Computed values

## Mg$_{11}$Mn$_7$Fe$_2$GaRhSnGe$_7$O$_{40}$ (space group #160)
r2SCAN+U results
remark: the magnetic order is undecided
largest site-resolved magnetic moment: 4.20 μB
volume magnetization μ$_{0M}$: 0.23 T
lowest energy among non-FM spin configurations, referenced to FM: -138.3 meV per magnetic atom

## Co$_2$SiP (space group #14)
r2SCAN meta-GGA results
shear modulus μ: 140 GPa
Young's modulus: 344 GPa

## rock-salt AgF (space group #225), electrons
HSE06 + SOC results
thermoelectric power at 900 K and a carrier density of 1e+18 cm⁻³: -521 uV/K
thermoelectric power at 900 K and a carrier density of 1e+19 cm⁻³: -330 uV/K
thermoelectric power at 900 K and a carrier density of 1e+20 cm⁻³: -149 uV/K

## AgAuSb4 (space group P2/m)
r2SCAN+rVV10 results
real part of the dielectric constant at a wavelength of 633 nm: -35
imaginary part of the dielectric function at 633 nm: 31

## GeTe (space group #36), (110) face
r2SCAN+D4 results
surface formation energy: 0.29 J/m²

## I4/mcm Co2B(110) on Pnma MoO3(100)
r2SCAN+rVV10 results
remark: this method failed a lab check: work of separation
separation work: 1.96 J/m²

## BaAuSnGe2 (space group I4mm)
r2SCAN meta-GGA results
ΔE$_f$: -0.49 eV per atom

## BaZnO2 (space group Cmcm)
r2SCAN meta-GGA results
electron Fröhlich coupling constant: 1.86
electron polaron binding energy: 95 meV
e⁻ polaron eff. mass: 0.51 m_0
average LO phonon energy: 50 meV